Computed values

crystal  space group  method  result
fcc Cu  -  GFN1-xTB (tight binding)  unit cell volume 55.90 Å³; number of atoms in the cell 4
Ru10SiGe  C2/m, no. 12  r2SCAN meta-GGA  unit-cell volume 326.3 Å³; number of formula units Z 2
K2CoFeO4  Pc, no. 7  r2SCAN+U  unit-cell volume 251.2 Å³; number of formula units Z 2; volume per atom 15.70 Å³
AgH4MoNS4  I-4  PET-OMAD-S+D3(BJ) (machine-learned potential)  conventional cell volume (Z = 2) 323.3 Å³; volume per atom 14.69 Å³
Ca3Co2Ga3  C2/m, no. 12  r2SCAN meta-GGA  conventional cell volume (Z = 2) 340.2 Å³; volume per atom 21.26 Å³
KNaSrBr4  Imma, no. 74  r2SCAN+rVV10  unit cell volume 951.7 Å³; number of atoms in the cell 28; volume per atom 33.99 Å³
In3Al2Sb3As2  Cm, no. 8  DFT (PBEsol)  cell volume 590.8 Å³; number of atoms in the cell 20
CrSi2  Fddd, no. 70  SevenNet-l3i5 (machine-learned potential)  volume of the unit cell (Z = 8) 284.1 Å³
IrCo  P-3m1, no. 164  DFT (PBEsol)  volume of the conventional unit cell (4 atoms) 49.98 Å³
TlBiS2  R-3m  DFT-LDA  cell volume (hexagonal axes, 12 atoms) 305.1 Å³
3R-WSe2  -  DFT-LDA  volume of the conventional unit cell (hexagonal axes, 9 atoms) 175.8 Å³
Al3P2Sb  I-4m2, no. 119  DFT (PBEsol)  cell volume 277.4 Å³; number of atoms in the cell 12